Calculated properties

Formula; Space group; Theory; Result
tetragonal In2CdGeN4; I-42m, #121; r2SCAN; "shear modulus 63 GPa; elastic modulus (E) 166 GPa"
monoclinic Sn5Ga2Y4; P2/m, #10; r2SCAN; "shear modulus 43.5 GPa; elastic modulus (E) 108 GPa; Poisson ratio 0.24; mass per unit volume 6.53 g/cc; bulk modulus −V(∂P/∂V) 67.9 GPa; universal anisotropy index A^U 0.08"
triclinic C36H16N4O2; P-1, #2; r²SCAN+rVV10; "shear modulus 5.4 GPa; elastic modulus (E) 14.5 GPa; Poisson ratio 0.34; mass per unit volume 1.66 g/cc; bulk modulus −V(∂P/∂V) 14.2 GPa; universal anisotropy index A^U 6.8"
rhombohedral Y8P3S4; R-3m, #166; r2SCAN; "shear modulus 57 GPa; elastic modulus (E) 139 GPa"
hexagonal CuLa3SiS7; P6_3, #173; r2SCAN; "shear modulus 35.0 GPa; elastic modulus (E) 89.2 GPa; Poisson ratio 0.28; mass per unit volume 4.48 g/cc; bulk modulus −V(∂P/∂V) 66.3 GPa; universal anisotropy index A^U 0.05"
tetragonal FeThAsN; P4/nmm, #129; r2SCAN; "shear modulus 50 GPa; elastic modulus (E) 126 GPa"
tetragonal RhZnSr2O6; I4/m, #87; r2SCAN; "shear modulus 38.8 GPa; elastic modulus (E) 107 GPa; Poisson ratio 0.38; mass per unit volume 5.97 g/cc; bulk modulus −V(∂P/∂V) 146 GPa; universal anisotropy index A^U 1.1"
Ca2Pt3ZnGa4; P-4m2; r2SCAN; "shear modulus 24.2 GPa; elastic modulus (E) 67.2 GPa; Poisson ratio 0.39; mass per unit volume 8.95 g/cc; bulk modulus −V(∂P/∂V) 98.3 GPa; universal anisotropy index A^U 0.22"